DFT results

Formula, Space group, System, Functional, Strain energy per atom [meV per atom], "Uniaxial stress (+ tensile, − compressive) [GPa]"
PbCdSn2Te4, P2/m, -2.4% uniaxial strain along [001], BEEF-vdW, 2.577, -0.966